First-principles data

## Mo4SiO8 (No. 216)
r2SCAN results
magnetization M: 0.00 μB/atom

## C54 NbSi2, (001) slab
r2SCAN results
vacuum work function: 4.17 eV
measured: NbSi2 (P6222): work function 4.2 eV

## beta-Ga2O3 (No. 12), Si-Al pair (SiGa–AlGa)
HSE06 results
binding energy Eb (Fermi level at the host's own trapped hole's level, isolated defects minus complex): 0.00 eV
binding energy Eb (Fermi energy at mid-gap, isolated defects minus complex): 0.00 eV
binding energy Eb (Fermi energy at the conduction band edge, isolated defects minus complex): 0.00 eV
binding energy Eb (neutral defects, isolated defects minus complex): 0.00 eV

## Zr6GaBi2 (No. 189)
r2SCAN results
EPC constant λ: 0.20
relative contribution of the three lowest phonon branches to λ: 16 %
Tc: 0.00 K
anisotropic Tc: 0.00 K
Sommerfeld constant γ including the electron-phonon factor (1 + λ): 9.4 mJ/(K² mol of formula units)
total density of states at EF (spin up + spin down): 0.37 per eV per atom

## Ti6SiC4 (No. 63)
r2SCAN results
computed Eg: 0.00 eV

## CsAgHgS2 (No. 67)
r²SCAN+rVV10 results
⟨q_Bader⟩(Cs): 0.82 e
⟨q_Bader⟩(Ag): 0.27 e
⟨q_Bader⟩(Hg): 0.50 e
⟨q_Bader⟩(S): -0.80 e

## cubic perovskite KNbO3
revPBE+D3 results
rigidity modulus μ of the isotropic aggregate: 117 GPa
isotropic Young's modulus: 289 GPa
isotropic Poisson's ratio: 0.230
single-crystal elastic constant C11: 396 GPa
single-crystal elastic constant C12: 69.6 GPa
single-crystal elastic constant C13: 69.6 GPa
measured: C11 255 GPa (cubic, high-temperature cubic phase), C12 80 GPa (cubic, high-temperature cubic phase)

## ZrSi(001)/Si(111) contact with B dopant atoms on interfacial Si sites, 2D concentration of 1.95×10¹⁴ atoms per cm²
r2SCAN results
remark: a nearly equal site gives another shift; a lone dopant may differ; an idealized interface; this method failed its lab check
Schottky barrier height for electrons, φBn: 0.67 eV
ΦBp: 0.11 eV

## Tl2SrPuS4 (No. 10)
r²SCAN+rVV10 shifted to the HSE06 gap results
computed absorption onset relative to the band gap: 0.38 eV
direct absorption onset at α = 10 μm⁻¹: 2.24 eV
coefficient of direct absorption for 589 nm light: 5.9 per μm
photovoltaic efficiency limit of a 0.5 μm film from direct optical transitions: 18.6 %

## BaAg2F6 (No. 15)
r2SCAN results
valence-band separation Ev1 − Ev2 within the VBM spin channel: 0.00 eV

## Li4AgGaAl2 (P-4m2)
r2SCAN results
⟨q_Bader⟩(Li): 0.84 e
⟨q_Bader⟩(Ag): -1.93 e
⟨q_Bader⟩(Ga): -1.92 e
⟨q_Bader⟩(Al): 0.24 e

## La6Sn2BiSe3 (No. 12)
r²SCAN+rVV10 results
nearest-neighbour bond length d(La–Se): 3.12 Å
nearest-neighbour bond length d(La–Sn): 3.17 Å
nearest-neighbour bond length d(La–Bi): 3.24 Å

## beta-Ba2TiO4, (010) slab, outermost layer a half layer of Ba2O2, subsurface Ba, 2 O, Ti, O, O, Ti, 2 O, Ba and Ba2O2, from the bulk band edges
r2SCAN results
surface electron affinity: -0.28 eV

## TaRuNiZn (No. 216)
HISS results
volume: 13.7 Å3/atom

## BaLaBS4 (No. 11)
HSE06 results
computed Eg: 3.10 eV

## Sc2O2Te (No. 139)
r2SCAN results
mh* (ab plane): 0.27 m0
hole effective mass along the c axis: 7.4 m0

## Pd2O3 (No. 12)
r2SCAN results
logarithmic volume derivative of the magnetic moment: 1.67
bulk modulus (K): 178 GPa

## Hf3TiC2N2 (No. 25)
PBEsol results
lowest optical-branch frequency at the BZ center (negative for an imaginary mode): 130.5 1/cm
electron-phonon coupling constant λ: 0.353
conduction-electron mean free path at 300 K: 9.971 nm

## CaSc3Al8 (No. 160)
r2SCAN results
volume: 18.7 Å3/atom

## Mg2CdTe3 (No. 9)
r²SCAN+rVV10 results
volume: 33.8 Å3/atom

## CaPuGe2O7 (No. 5)
HSE06 results
computed Eg: 3.42 eV

## Na/BAs(110)
r2SCAN results
interfacial energy per unit area (γ_int): -0.14 J/m2

## Sr3(BO3)P (P63/mmc), B vacancy
r²SCAN with HSE06 band edges results
remark: further charges may be stable
(+/−) thermodynamic transition level above the valence band edge: 0.24 eV
(+/−) thermodynamic transition level below the conduction band edge: 2.67 eV
(−/2−) thermodynamic transition level above the valence band edge: 1.13 eV
(−/2−) thermodynamic transition level below the conduction band edge: 1.78 eV
(2−/3−) thermodynamic transition level above the valence band edge: 1.62 eV
(2−/3−) thermodynamic transition level below the conduction band edge: 1.29 eV

## CsLiZnS2 (No. 119)
PBEsol results
lowest optical-branch frequency at the BZ center (negative for an imaginary mode): 64.07 1/cm
relative permittivity εr (electronic contribution, averaged over directions): 4.782
orientationally averaged refractive index in the long-wavelength limit: 2.187
optical birefringence (extraordinary minus ordinary): -0.133